Calculated properties

At the r2SCAN meta-GGA level, migration of the silicon interstitial in C (carbon) [No. 227] (diamond-cubic, q=0, unpaired electrons: 2) (remark: If the spin changes on the way, to 0 unpaired electrons, the barrier in r2SCAN could be as low as 4.75 eV; If the spin changes on the way, to 0 unpaired electrons, the barrier in HSE06 could be as low as 4.83 eV, or lower if opposite spins part) shows an E<sub>mig</sub> for 3D diffusion of 6.55 eV.
According to HSE06 hybrid DFT, Ti migration by the interstitial mechanism in ZnTe [F-43m] (zinc-blende, charge +1, unpaired electrons: 3) has an E<sub>mig</sub> for 3D diffusion of 1.48 eV.
According to HSE06 hybrid DFT, W migration by the interstitial mechanism in SiC (4H, charge 0) (remark: this method missed its lab check) has an E<sub>mig</sub> (within the (0 0 1) plane) of 3.18 eV.